First-principles data

- monoclinic Ba2Cu2Cd2S5 in C2/m, No. 12: hybrid DFT (HSE06) optical permittivity ε_opt 5.72, optical index n 2.39, optical anisotropy Δn 0.133, normal-incidence reflectance below the band gap 0.168, electronic dipole polarizability 37.2 Å³ per formula unit
- R3m GeTe(11-20) on P63/mmc MoSe2(0001): r²SCAN+rVV10 with HSE06 band edges conduction band offset Ec(GeTe) − Ec(MoSe2) -0.104 eV